Simulation summary

When SnSi2Ge3 (P3m1, #156) is calculated with PET-OMat-S (machine-learned potential), the volume of the conventional unit cell is 293.1 Å³ and the number of atoms in the cell is 12.
We ran SevenNet-l3i5 (machine-learned potential) on Al5Co (I4/mcm, #140) and found that its unit cell volume (24 atoms) is 373.5 Å³ and its volume per atom is 15.56 Å³.
When Zr2TaN3 (Immm) is calculated with HISS, the volume of the conventional unit cell (12 atoms) is 135.4 Å³ and the volume per atom is 11.28 Å³.
When PbCm2S4 (I-42d, #122) is calculated with DFT-HSE06, the unit cell volume (28 atoms) is 636.4 Å³.
We ran DFT (LDA) on Al2InNSb2 (Cm, #8) and found that its volume of the unit cell (12 atoms) is 260.5 Å³.
When Cu2InScO4 (C2/m) is calculated with DFT (LDA), the conventional cell volume (Z = 2) is 206.0 Å³.
We ran DFT-PBEsol on SnZnCdO4 (P2/m, #10) and found that its cell volume (Z = 2) is 168.0 Å³.
When BiLi2KS4 (I-42m, #121) is calculated with DFT-r2SCAN, the volume of the conventional unit cell is 396.6 Å³ and the number of atoms in the cell is 16.
When In2Ga2AlSb5 (C222) is calculated with PET-OMAD-S (machine-learned potential), the unit cell volume is 1239 Å³ and the number of atoms in the cell is 40.
We ran DFT-PBEsol on palladium(II) selenide (PdSe) (P42/mmc, #131) and found that its unit-cell volume (4 atoms) is 85.50 Å³.
When KMgFe(PO4)2 (P21/c) is calculated with r²SCAN+U, the unit-cell volume is 669.2 Å³ and the number of formula units Z is 4.
When Zn7CuY16S32 (P-43m, #215) is calculated with r²SCANh, the unit cell volume is 1318 Å³, the number of atoms in the cell is 56 and the volume per atom is 23.54 Å³.